DFT results

* Ga2Zn2Pt2Sc (space group R-3m): r2SCAN meta-GGA n(Sc 3d) per atom summed over filled states 2.1, occupied Sc 3d band center relative to the Fermi level -2.47 eV, n(Pt 5d) per atom summed over filled states 9.1, occupied Pt 5d band center relative to the Fermi level -3.85 eV, n(Zn 3d) per atom summed over filled states 9.9, occupied Zn 3d band center relative to the Fermi level -7.49 eV